We ran DFT-r2SCAN on ErZrSb in No. 139 (remark: metallic, and in good metals electrons carry most of the heat) and found that its B/G ratio is 1.93, its longitudinal elastic wave velocity (vl) is 4.09 km/s, its transverse speed of sound is 2.26 km/s, its mean acoustic wave velocity is 2.52 km/s, its TD is 257 K and its κ_min is 0.56 W m⁻¹ K⁻¹.